La2Pd3S4Sr (I-42d)
functional: HSE06 with spin-orbit coupling
difference between the direct and fundamental band gaps (HSE06+SOC): 0.03 eV
spin–orbit lowering of the HSE06 gap E_g: 0.02 eV